{"formula": "amorphous Hf52Si28La14Ti6 oxide", "xc": "r²SCAN+rVV10", "remark": "a learned potential made the glass", "Cahill minimum lattice thermal conductivity at 300 K [W/m-K]": 0.91, "Cahill-Pohl lower limit to the thermal conductivity at high T [W/m-K]": 1.0, "longitudinal speed of sound [km s⁻¹]": 4.89, "transverse sound velocity [km s⁻¹]": 2.56}
{"formula": "silicon-carbon-oxygen-hydrogen glass (56 at.% Si, 31 at.% C, 6 at.% O and 7 at.% H, ρ = 2.171 g/cm³)", "xc": "r²SCAN+rVV10", "remark": "a learned potential made the glass", "Cahill minimum lattice thermal conductivity at 300 K [W/m-K]": 1.2, "Cahill-Pohl lower limit to the thermal conductivity at high T [W/m-K]": 1.5, "longitudinal speed of sound [km s⁻¹]": 7.60, "transverse sound velocity [km s⁻¹]": 4.78}
{"formula": "Hf₁₇.₅Y₇.₃Al₆.₂La₅.₅O₆₃.₅ glass", "xc": "r²SCAN+rVV10", "remark": "a learned potential made the glass", "Cahill minimum lattice thermal conductivity at 300 K [W/m-K]": 0.94, "Cahill-Pohl lower limit to the thermal conductivity at high T [W/m-K]": 1.0, "longitudinal speed of sound [km s⁻¹]": 5.03, "transverse sound velocity [km s⁻¹]": 2.69}
{"formula": "amorphous Hf58Y33Si9 oxynitride with 22% N", "xc": "r²SCAN+rVV10", "remark": "a learned potential made the glass", "Cahill minimum lattice thermal conductivity at 300 K [W/m-K]": 0.91, "Cahill-Pohl lower limit to the thermal conductivity at high T [W/m-K]": 1.0, "longitudinal speed of sound [km s⁻¹]": 4.95, "transverse sound velocity [km s⁻¹]": 2.56}